Computed values

formula; space group; theory; remark; result
tetragonal TiNbW2Ru4Co8; I4mm; DFT (r2SCAN); -; "volume of the conventional unit cell (Z = 2) 395.8 Å³; volume per atom 12.37 Å³"
B1 indium nitride; -; DFT-PBEsol; doubtful; "cell volume V 100.5 Å³; number of atoms in the cell 8; volume per atom 12.57 Å³"
trigonal HfTaCN; P3m1; DFT (r2SCAN); -; "cell volume (Z = 1) 45.53 Å³; volume per atom 11.38 Å³"
D022 tantalum trialuminide; -; PBE+D3; -; "unit-cell volume 123.2 Å³; number of formula units Z 2"